Computed values

Q: What does r2SCAN give for strontium scandate (SrSc2O4) [Cmcm, orthorhombic]?
A: The vibrational entropy (50 K) is 4.9 J/(mol K), the vibrational entropy (100 K) is 25.9 J/(mol K), the vibrational entropy (200 K) is 81.9 J/(mol K), the vibrational entropy (298 K) is 132.3 J/(mol K), the vibrational entropy (600 K) is 239.4 J/(mol K) and the vibrational entropy (1000 K) is 325.5 J/(mol K).

Task: estimate the r2SCAN+rVV10 result for C12H8MnN2O4 [C2/c, monoclinic].
Answer: vibrational entropy (50 K) 32 J/(mol K), vibrational entropy (100 K) 94 J/(mol K), vibrational entropy (200 K) 205 J/(mol K), vibrational entropy (298 K) 300 J/(mol K), vibrational entropy (600 K) 548 J/(mol K) and vibrational entropy (1000 K) 802 J/(mol K)

Q: What does r2SCAN give for Pt7Co [Fm-3m, cubic]?
A: The vibrational entropy (50 K) is 40.0 J/(mol K), the vibrational entropy (100 K) is 121.6 J/(mol K), the vibrational entropy (200 K) is 240.0 J/(mol K), the vibrational entropy (298 K) is 316.0 J/(mol K), the vibrational entropy (600 K) is 452.8 J/(mol K) and the vibrational entropy (1000 K) is 554.4 J/(mol K).

Task: estimate the r2SCAN result for CaCuIrO5 [P1].
Answer: vibrational entropy (50 K) 12.8 J/(mol K), vibrational entropy (100 K) 44.8 J/(mol K), vibrational entropy (200 K) 112.0 J/(mol K), vibrational entropy (298 K) 168.0 J/(mol K), vibrational entropy (600 K) 289.6 J/(mol K) and vibrational entropy (1000 K) 387.2 J/(mol K)